Task: estimate the optB88-vdW result for ZrSi in Cmmm, orthorhombic.
Answer: unit cell volume 74.36 Å³, number of atoms in the cell 4 and volume per atom 18.59 Å³

Task: estimate the r2SCAN result for Rb2TiBr4I2 in C2/m, monoclinic.
Answer: volume of the unit cell (18 atoms) 651.4 Å³ and volume per atom 36.19 Å³

Q: What does vdW-DF2 give for Ba3Tb2P4S16 in Pbcn, orthorhombic?
A: The cell volume V is 2713 Å³, the number of atoms in the cell is 100 and the volume per atom is 27.13 Å³.

Q: What does r2SCAN+U give for Ba3CaLa2Cu6O13 in Cm?
A: The cell volume (Z = 2) is 718.0 Å³ and the volume per atom is 14.36 Å³.

Q: What does r2SCAN give for Cs3TlCl4 in R3m, rhombohedral?
A: The unit cell volume (hexagonal axes, 24 atoms) is 990.0 Å³.

Q: What does SevenNet-l3i5 (machine-learned potential) give for NaLiGeTeO6 in R3?
A: The cell volume V (hexagonal axes) is 369.2 Å³, the number of formula units Z is 3 and the volume per atom is 12.31 Å³.

Task: estimate the r2SCAN result for Mn3As2 in Pn-3m.
Answer: unit cell volume (Z = 2) 203.3 Å³ and volume per atom 20.33 Å³

Q: What does r2SCAN+rVV10 give for PbSnSe2 in Cmmm?
A: The cell volume V is 890.6 Å³ and the number of atoms in the cell is 32.